Computed values

TlBaPSe4 (space group P21/m, No. 11)
functional: r²SCAN+rVV10
calculated smallest valence-to-conduction band separation at the same k-point: 1.50 eV
calculated band gap in the presence of spin-orbit coupling: 1.42 eV